CuNiTi₆ [I4/mmm] / DFT (r2SCAN) / magnitude of the Cu quadrupole coupling constant: 14.6 MHz / highest zero-field quadrupole resonance frequency of the Cu nuclei: 7.28 MHz
W2CoRh [P1], P1 order with 50% unlike pairs / DFT-PBEsol / average volume per atom: 14 Å³/atom
cubic SrO(100)/cubic PrN(100), coincidence cell 2 / r2SCAN+rVV10 / work of separation W_sep: 0.476 J m-2 / shortest interfacial contact distance: 2.67 Å / interface dipole potential step ΔV: -0.792 eV
Ir₂Si contact on Si(110), with interfacial Pd / r2SCAN with HSE06 band edges (remark: this method failed its lab check) / n-SBH: 0.65 eV / p-SBH: 0.47 eV
TbPm₂K₃Se₆ [C2/m] / r2SCAN+rVV10 / minimum terbium–selenium bond distance d_min: 2.90 Å / minimum promethium–selenium bond distance d_min: 2.95 Å / minimum potassium–selenium bond distance d_min: 3.27 Å
Fe6Ge2B [P-62m] / r2SCAN+DMFT at 600 K with a fixed double counting / magnetic-ion contribution to the states at the poorer edge of the DMFT gap (0 if there is no gap or a wide band sets it): 0.00 % / mean long-time local moment on iron in dynamical mean-field theory: 1.37 μB
hexagonal Ti₂GaC(0001)/trigonal SiO₂(10-10) / r2SCAN+rVV10 / shortest interfacial contact distance: 1.99 Å
GaInCa₂As₂ [P4mm], external pressure of 3 GPa / DFT-PBEsol / average volume per atom: 23 Å³/atom
AgBC4N4 [P-43m], at 1.5 GPa / PET-OMat-S (machine-learned potential) / average volume per atom: 19 Å³/atom
Ti₂CoS₄ [Fd-3m] / DFT (r2SCAN) / unscreened free-electron (Drude) plasma energy: 1.37 eV / lowest plasmon excitation energy: 20.62 eV / α_s (opaque sample): 67 % / fraction of daylight transmitted by a 10-nm-thick film: 53 % / average imaginary part of the interband relative permittivity (800–2500 nm): 11
AuPd₃Ca₈ [P422] / r2SCAN+D3(BJ)-ATM / DOS within ~0.4 eV of E_F: 0.575 states/eV per atom
RbN₅ [Pmmn] / hybrid DFT (HSE06) / computed band gap: 4.4 eV
GeSb4Se4 [P-3m1] / r2SCAN+rVV10 / Ge 4s projected DOS at the Fermi level (states/eV per Ge atom): 0.001 / Ge 4p projected DOS at the Fermi level (states/eV per Ge atom): 0.021 / Sb 5s projected DOS at the Fermi level (states/eV per Sb atom): 0.002 / Sb 5p projected DOS at the Fermi level (states/eV per Sb atom): 0.016 / Se 4p projected DOS at the Fermi level (states/eV per Se atom): 0.005
LaYScAlO6 [P42/n], (101) surface / DFT (r2SCAN) / specific surface energy: 1.4 J m-2
cubic CaSe(100)/tetragonal Ca₂ZnN₂(001) / r2SCAN+rVV10 / work of separation W_sep: 0.529 J m-2 / shortest interfacial contact distance: 2.35 Å / interface dipole potential step ΔV: 0.941 eV
Cd₂CaSrO₄ [I4/mmm] / AM05 / DOS within ~0.2 eV of E_F: 0.091 states/eV per atom
Nb₄Ti₂Ge₅ [Ibam] / DFT (r2SCAN) / V_zz at the Ti nucleus: -3.41 ×10²¹ V/m² / Ti quadrupolar asymmetry parameter η_Q: 0.91 / magnitude of the Ti quadrupole coupling constant: 20.3 MHz / highest zero-field quadrupole resonance frequency of the Ti nuclei: 3.97 MHz
Ru₃W [P6₃/mmc], (20-21) surface plane / DFT (r2SCAN) / work function φ: 4.8 eV
SnSe(010) (Cmcm)/tetragonal PrOCl(001) / r2SCAN+rVV10 / work of separation W_sep: 0.355 J m-2 / shortest interfacial contact distance: 3.45 Å / interface dipole potential step ΔV: -0.471 eV
MnAl6 [Cmcm] / AM05 / DOS within ~0.4 eV of E_F: 0.351 states/eV per atom
CaBa₃B₂₄ [P4/mmm] / DFT (r2SCAN) / avg. Bader vol. (Ba): 21.7 Å3 / avg. Bader vol. (Ca): 13.5 Å3 / avg. Bader vol. (B): 9.4 Å3
AlGa₂SbAs₂ [Cm] / hybrid DFT (HSE06) / computed minimum direct band gap: 1.369 eV
Na₂BF₅ [I4₁/amd] / DFT-PBEsol / static ε_r: 4
PtMnCuO₆ [P-31c] / DFT (r2SCAN) / computed E_g (with SOC): 0.00 eV
α-GaN, Ca_Ga–C_N / hybrid DFT (HSE06) / metastable E(0/−1) - E_VBM: 0.56 eV / metastable E_CBM - E(0/−1): 2.64 eV
Mg₄Se₃S [R3m], at 300 kelvin / r2SCAN+rVV10 / lattice thermal conductivity along the a axis within a single 100 nm grain: 10 W/m-K / grain-interior phonon thermal conductivity parallel to b at 100 nm grain size: 10 W/m-K / c-axis lattice thermal conductivity of a single 100 nm grain: 5.7 W/m-K
CaTa4S8 [P63/mmc] / DFT (r2SCAN) / interband contribution to ε_2 at 0.5 eV: 14 / interband contribution to ε_2 at 0.75 eV: 2.9 / interband contribution to ε_2 at 1 eV: 0.33 / interband contribution to ε_2 at 1.25 eV: 0.06 / interband contribution to ε_2 at 1.5 eV: 0.01 / interband contribution to ε_2 at 2 eV: 1.7
stannite SnCdCu₂S₄ / HSE06+SOC / thermoelectric power of the undoped crystal parallel to the a axis at 600 K: -552 μV/K / thermoelectric power of the undoped crystal parallel to the a axis at 900 K: -338 μV/K / thermopower S (undoped, c direction, 600 K): -622 μV/K / thermopower S (undoped, c direction, 900 K): -403 μV/K
RuNiMo [P-6m2] / hybrid DFT (HSE06) / lowest optical phonon frequency at Γ (imaginary shown as negative): -32.97 cm-1
C14 WBe₂ [P6₃/mmc], V_W× center, Be-rich case, periodic cell with 36 atoms / DFT-PBEsol / defect formation enthalpy ΔH_f: 3.3 eV
ZrY₂O₅ [C2/c] / DFT (r2SCAN) / computed band gap: 3.9 eV
MgIn2IrO6 [R3] / DFT (r2SCAN) / energy separation to the next valence band of the same spin: 0.22 eV